First-principles data

Compound & Space group & Method & Result \\
\hline
Mg$_{2}$Cd$_{2}$ZnTe$_{5}$ & R3m & DFT (r2SCAN) & unit-cell volume (hexagonal axes) 796.8 Å³; number of formula units Z 3 \\
Ni4Rh5H3 & Immm & DFT (r2SCAN) & unit-cell volume (Z = 2) 240.5 Å³ \\
RhBO$_{3}$ & R-3c & hybrid DFT (HSE06) & unit-cell volume (hexagonal axes, Z = 6) 267.0 Å³ \\
Sn$_{2}$SeTe & R-3m & DFT (PBEsol) & unit-cell volume (hexagonal axes) 341.1 Å³; number of formula units Z 3; volume per atom 28.43 Å³ \\
PdSi & P4/nmm & DFT (PBE) & unit-cell volume 58.10 Å³; number of formula units Z 2; volume per atom 14.53 Å³ \\
Rb$_{2}$HfCl$_{4}$Br$_{2}$ & C2/m & DFT (PBEsol) & unit-cell volume (18 atoms) 542.7 Å³ \\
half-Heusler YNiBi & - & DFT (PBEsol) & unit-cell volume (Z = 4) 260.9 Å³; volume per atom 21.75 Å³ \\
MgMoF$_{6}$ & Fm-3m & DFT (PBEsol) & unit-cell volume (32 atoms) 483.7 Å³ \\
Lu$_{2}$ZrO$_{5}$ & C2/c & DFT (r2SCAN) & unit-cell volume (32 atoms) 438.1 Å³ \\
Ga$_{4}$BiAs$_{3}$ & P-43m & r2SCAN+rVV10 & unit-cell volume (8 atoms) 196.6 Å³; volume per atom 24.58 Å³ \\
LaAsAl$_{2}$O$_{6}$ & R32 & MACE-MPA-0 (machine-learned potential) & unit-cell volume (hexagonal axes, Z = 3) 321.8 Å³ \\
δ-HfN & - & DFT (PBEsol) & unit-cell volume (Z = 4) 90.54 Å³; volume per atom 11.32 Å³ \\